Calculated properties

When Ir2LiKTe4 (space group P-3m1) is calculated with r2SCAN, the unit cell volume is 200.6 Å³ and the number of atoms in the cell is 8.
We ran PBEsol+SOC on B19 RhMo and found that its unit cell volume is 57.00 Å³ and its number of atoms in the cell is 4.